Simulation summary

Crystal; Space group; Functional; Vibrational entropy (50 K) [J/(mol K)]; Vibrational entropy (100 K) [J/(mol K)]; Vibrational entropy (200 K) [J/(mol K)]; Vibrational entropy (298 K) [J/(mol K)]; Vibrational entropy (600 K) [J/(mol K)]; Vibrational entropy (1000 K) [J/(mol K)]
Na2NiInF7; Pnma; r²SCAN+U; 22; 78; 192; 282; 459; 595
intermetallic YPd2Ga; Pnma, No. 62; DFT (r2SCAN); 20.4; 60.0; 118.4; 156.0; 224.4; 274.8